Simulation summary

Crystal; Symmetry; Theory; Result
CaNi2Ga3 intermetallic; Cmcm; r2SCAN; "G 45.6 GPa; modulus of elasticity 118 GPa; ν 0.30; density 6.28 g cm⁻³; hydrostatic bulk modulus 93.0 GPa; A^U 0.58"
LaY2Al2; P4/mbm; r2SCAN; "G 34.3 GPa; modulus of elasticity 84.7 GPa; ν 0.24; density 4.52 g cm⁻³; hydrostatic bulk modulus 52.8 GPa; A^U 0.31"
ZnBeS2; Cm; r2SCAN; "G 49.3 GPa; modulus of elasticity 124 GPa; ν 0.26; density 3.41 g cm⁻³; hydrostatic bulk modulus 87.1 GPa; A^U 0.56"
lithium niobium oxide Li5NbO5; C2/c; r2SCAN; "G 47.1 GPa; modulus of elasticity 119 GPa; ν 0.26; density 3.05 g cm⁻³; hydrostatic bulk modulus 81.3 GPa; A^U 0.71"
lithium chromium titanium oxide Li3Cr3TiO8; R-3m; r2SCAN+U; "G 71 GPa; modulus of elasticity 177 GPa"
Na2Cu(NO3)4; P21/c; r2SCAN; "G 11.4 GPa; modulus of elasticity 29.6 GPa; ν 0.30; density 2.47 g cm⁻³; hydrostatic bulk modulus 23.8 GPa; A^U 0.50"
lithium iron molybdenum oxide LiFeMo2O8; P-1; r2SCAN+U; "G 26.9 GPa; modulus of elasticity 69.0 GPa; ν 0.28; density 3.97 g cm⁻³; hydrostatic bulk modulus 38.6 GPa; A^U 3.0"
β-sodium metaaluminate; -; r2SCAN; "G 47 GPa; modulus of elasticity 119 GPa"
NbW3Mo4 intermetallic; Pmmm; r2SCAN; "G 130 GPa; modulus of elasticity 336 GPa; ν 0.30; density 13.4 g cm⁻³; hydrostatic bulk modulus 277 GPa; A^U 0.20"
strontium magnesium nickel fluoride SrMg2NiF8; Cmmm; r2SCAN+U; "G 35.2 GPa; modulus of elasticity 93.8 GPa; ν 0.33; density 3.74 g cm⁻³; hydrostatic bulk modulus 92.4 GPa; A^U 3.3"
nickel cobalt telluride Ni3Co3Te8; R-3m; r2SCAN; "G 39.4 GPa; modulus of elasticity 103 GPa; ν 0.31; density 7.71 g cm⁻³; hydrostatic bulk modulus 89.4 GPa; A^U 0.07"
BaMn2(P2O7)2; P-1; r2SCAN+U; "G 41.7 GPa; modulus of elasticity 102 GPa; ν 0.22; density 3.50 g cm⁻³; hydrostatic bulk modulus 55.1 GPa; A^U 0.75"
LaTi2Co2 intermetallic; I4/mmm; r2SCAN; "G 21.7 GPa; modulus of elasticity 61.1 GPa; ν 0.41; density 6.65 g cm⁻³; hydrostatic bulk modulus 109 GPa; A^U 1.2"
CaZn5; P6/mmm; r2SCAN; "G 47.5 GPa; modulus of elasticity 117 GPa; ν 0.23; density 5.97 g cm⁻³; hydrostatic bulk modulus 72.5 GPa; A^U 0.22"
Sr2Mn2P2N; C2/m; r2SCAN; "G 43.9 GPa; modulus of elasticity 107 GPa; ν 0.22; density 4.50 g cm⁻³; hydrostatic bulk modulus 63.7 GPa; A^U 0.37"
MnFe5Rh2 intermetallic; Pn-3m; r2SCAN; "G 61 GPa; modulus of elasticity 161 GPa"
barium calcium copper fluoride BaCaCuF6; Imma; r2SCAN; "G 17.8 GPa; modulus of elasticity 49.5 GPa; ν 0.39; density 4.46 g cm⁻³; hydrostatic bulk modulus 68.8 GPa; A^U 13"
La5YGa6 intermetallic; Cmmm; r2SCAN; "G 31.0 GPa; modulus of elasticity 79.0 GPa; ν 0.27; density 6.37 g cm⁻³; hydrostatic bulk modulus 58.0 GPa; A^U 1.2"
InAlSe2; C2/c; r2SCAN+rVV10; "G 14.1 GPa; modulus of elasticity 35.5 GPa; ν 0.26; density 4.76 g cm⁻³; hydrostatic bulk modulus 22.0 GPa; A^U 1.5"
cobalt rhodium silicide CoRhSi; Pnma; r2SCAN; "G 92 GPa; modulus of elasticity 243 GPa"
Ta3VMo8 intermetallic; Immm; r2SCAN; "G 113 GPa; modulus of elasticity 296 GPa; ν 0.30; density 11.8 g cm⁻³; hydrostatic bulk modulus 251 GPa; A^U 0.21"
magnesium titanium nitride MgTiN2; I41/amd; r2SCAN; "G 173 GPa; modulus of elasticity 415 GPa; ν 0.20; density 4.29 g cm⁻³; hydrostatic bulk modulus 229 GPa; A^U 0.19"
europium osmium hydride Eu2OsH6; Fm-3m; r2SCAN; "G 32.5 GPa; modulus of elasticity 82.1 GPa; ν 0.26; density 7.87 g cm⁻³; hydrostatic bulk modulus 58.1 GPa; A^U 0.13"
GeSi64; P-43m; r2SCAN; G 50 GPa